Calculated properties

We ran PBEsol, with the gap widened to HSE06's on Cd3Se2S (Cc, no. 9) and found that its electronic dielectric constant with a scissor shift to the HSE06 band gap is 6.0 and its static permittivity εs (HSE06-corrected band gap) is 9.6.